| Compound | Space group | System | Theory | Remark | Result |
|---|---|---|---|---|---|
| HfO4Zn2 | Imma | Sb at the Zn position (4-fold site), 1/8 substitution | DFT-r2SCAN | - | net spin moment of the cell 0.999 μB; largest spin moment on one atom 0.316 μB |
| Ga7P6As | R3m | Ge substituting for Ga (site 6 of 7), 1 in 21 | DFT-r2SCAN | doubtful | net spin moment of the cell 0.250 μB; largest spin moment on one atom 0.039 μB |
| Cu6LaNi6 | C2/m | Co at the Ni position (12-fold site), 1/12 substitution | DFT-HSE06 | doubtful | net spin moment of the cell 9.126 μB |
| Cl5Rb2STa | I4mm | N at the S position, 1/4 substitution | DFT-r2SCAN | - | net spin moment of the cell 1 μB; largest spin moment on one atom 0.649 μB |
| CdF6NiRb2 | Fm-3m | neutral Cu interstitial defect, supercell of 30 atoms | DFT-r2SCAN | not the ground state | net spin moment of the cell 5 μB; largest spin moment on one atom 1.720 μB |
| Cs2IrO6Pd | P-3m1 | neutral vacant Cs site, supercell of 30 atoms | mTASK | not the ground state | net spin moment of the cell 8.005 μB; largest spin moment on one atom 1.444 μB |
| Bi2BrS4Sc | C2/m | neutral vacant Bi site, supercell of 48 atoms | OFR2 | - | net spin moment of the cell 1.006 μB |
| Zn2Ti3O8 | C2/m | neutral Li interstitial, 26-atom cell | DFT-r2SCAN | doubtful | net spin moment of the cell 1 μB |
| Cu3Mo2O9 | P-1 | Cr at the Mo position (site 2 of 2), 1/4 substitution | LDA+U | - | net spin moment of the cell 4.003 μB; largest spin moment on one atom 0.633 μB |
| In5Ga3As8 | Pm | Sn substituting for As (site 4 of 8), 1 in 16 | DFT-PBEsol | doubtful: the moment doesn't fit the electron count, so bands are partly filled on this k-mesh | net spin moment of the cell 0.614 μB; largest spin moment on one atom 0.111 μB |
| O4Y2Zn | C2/m | Hf at the Y position (site 2 of 2), 1/8 substitution | DFT-PBEsol | - | net spin moment of the cell 0.971 μB; largest spin moment on one atom 0.048 μB |
| MnSe2O5 | C2/c | neutral Mn vacancy, 32-atom cell | DFT-r2SCAN | - | net spin moment of the cell 13 μB; largest spin moment on one atom 4.316 μB |
| NbNiSi2 | P4/nmm | neutral Si-on-Nb antisite, supercell of 32 atoms | DFT-HSE06 | doubtful | net spin moment of the cell 5.186 μB |
| LiBa2Fe2N3 | C2/c | O substituting for N (6-fold site), 1 in 12 | DFT-HSE06 | - | net spin moment of the cell 0.974 μB; largest spin moment on one atom 2.775 μB |
| SO3 (sulfur trioxide) | P2_1/c | Cu at the S position, 1/8 substitution | DFT-r2SCAN | - | net spin moment of the cell 3 μB; largest spin moment on one atom 1.136 μB |
| ordered Mg0.5Cd0.5Se | P-4m2 | Bi at the Se position, 1/16 substitution | DFT-r2SCAN | - | net spin moment of the cell 1 μB; largest spin moment on one atom 0.287 μB |
| CdSe2Te3Zn4 | Cm | Sb at the Te position (next to 3 Cd and 1 Zn), 1/9 substitution | r2SCAN+rVV10 | doubtful: the moment doesn't fit the electron count, so bands are partly filled on this k-mesh | net spin moment of the cell 0.556 μB; largest spin moment on one atom 0.123 μB |
| AgAlO2 | P63/mmc | Fe substituting for Ag, 1 in 8 | PBEsol+U | - | net spin moment of the cell 3.042 μB; largest spin moment on one atom 3.267 μB |
| 4H-ZnS | P63mc | Bi substituting for S (site 2 of 2), 1 in 16 | DFT-PBEsol | doubtful: the moment doesn't fit the electron count, so bands are partly filled on this k-mesh | net spin moment of the cell 0.556 μB; largest spin moment on one atom 0.126 μB |